double perovskite La₂MgGeO₆ by PBE → magnetization M 0.00 Bohr magnetons per atom
Ra₂BiAcO₆ (space group Fm3̄m) by r2SCAN+rVV10 → magnetization M 0.00 Bohr magnetons per atom
ThAsPo₂ (space group Cmcm) by r2SCAN+rVV10 → magnetization M 0.00 Bohr magnetons per atom
RbAg3S2 (space group P-3m1) by r2SCAN+rVV10 → magnetization M 0.00 Bohr magnetons per atom
Cs₃MgH₅ (space group I4/mcm) by r2SCAN → magnetization M 0.00 Bohr magnetons per atom
alpha-PbO₂ by PBE → magnetization M 0.00 Bohr magnetons per atom
CsInF₃ (space group Fm3̄m) by r2SCAN → magnetization M 0.00 Bohr magnetons per atom
LuMoC2 (space group Pnma) by r2SCAN → magnetization M 0.00 Bohr magnetons per atom
Mg2RhSn (space group F-43m) by PBEsol → magnetization M 0.00 Bohr magnetons per atom
Sc₂PtSi (space group Amm2) by r2SCAN → magnetization M 0.00 Bohr magnetons per atom
Li₂SbAs (space group P2₁/c) by r2SCAN → magnetization M 0.00 Bohr magnetons per atom
CsBaAs (space group F4̄3m) by r2SCAN+rVV10 → magnetization M 0.00 Bohr magnetons per atom
Li₂W₂P₃Cl (space group R3̄m) by r2SCAN → magnetization M 0.00 Bohr magnetons per atom
TaSbO₄ (space group C2/c) by r2SCAN+D4 → magnetization M 0.00 Bohr magnetons per atom
LiPt3B (space group P-62m) by r2SCAN → magnetization M 0.00 Bohr magnetons per atom
Y₃Tc₂Si₃ (space group Cmcm) by r2SCAN → magnetization M 0.00 Bohr magnetons per atom